## orthorhombic Co5IrGa6 (Cmmm)
r2SCAN results
N_3d(E_F) of Co in states/(eV·Co atom): 0.41
N_5d(E_F) of Ir in states/(eV·Ir atom): 0.24
N_4s(E_F) of Ga in states/(eV·Ga atom): 0.011
N_4p(E_F) of Ga in states/(eV·Ga atom): 0.11